DFT results

| Compound | Symmetry | System | Theory | Remark | Result | measured |
|---|---|---|---|---|---|---|
| BaSr3SbBr5 | No. 44 | biaxial ε_∥ = -2.4%, (010) plane | PBEsol | doubtful | mean electronic relative permittivity 4.540; long-wavelength refractive index (mean over directions) 2.131 | - |
| ScZr2Ge2 | P4/mbm | - | r2SCAN | - | formation energy -0.87 eV per atom | - |
| Ba2AlTaO6 | No. 225 | +0.5% [001] uniaxial strain | PBEsol | - | lowest optical phonon at the zone centre (negative if imaginary) 133.9 cm⁻¹; mean lattice thermal conductivity at 300 K 8.722 W/(m K); lattice thermal conductivity across the c axis at 300 K 8.832 W/(m K); lattice thermal conductivity along the c axis at 300 K 8.503 W/(m K); mean lattice thermal conductivity at 300 K with a single isotope of each element 8.754 W/(m K) | - |
| SnIrTeSe6 | P-1 | - | r2SCAN+rVV10 | - | computed band gap 0.00 eV | - |
| Co2V2O5(SeO3)2 | No. 11 | - | r2SCAN+U | - | electrons per atom (filled shells, Co 3d) 7.1; band centre from the valence band top (filled shells, Co 3d) -2.52 eV; electrons per atom (filled shells, V 3d) 2.9; band centre from the valence band top (filled shells, V 3d) -4.05 eV; electrons per atom (filled shells, Se 4p) 2.0; band centre from the valence band top (filled shells, Se 4p) -5.54 eV | - |
| Ba2HfO4 | I4/mmm | interstitial Hf | HSE06 | further charges may be stable | transition level above valence band (+4/+2) 3.95 eV; transition level below conduction band (+4/+2) 0.90 eV; transition level above valence band (+2/+1) 4.77 eV; transition level below conduction band (+2/+1) 0.08 eV | - |
| Cd4S2SeTe | No. 115 | - | revTPSS | - | hole mass (harmonic mean over directions) 0.234 m_e | - |
| TaVO4(0 1 0) surface | No. 12 | top layer TaVO4, then TaVO4 | r2SCAN+U | - | surface energy 1.06 J/m² | - |
| AuCl3 | No. 14 | - | MS2 | - | formation energy -0.29 eV per atom | formation enthalpy = -117.6 kJ/mol (298.15 K) |
| LaFeSi | No. 62 | - | r2SCAN | - | mean spins with what they induce (Fe) 2.27 μB | - |
| Tl3CrNp2S6 | No. 12 | - | HSE06 | - | computed least direct gap 0.97 eV | - |
| rhombohedral perovskite LaAlO3 | - | defect pair of Sr replacing La and Si replacing Al | HSE06 | - | binding energy (positive if they attract) (between neutral defects) 5.25 eV | - |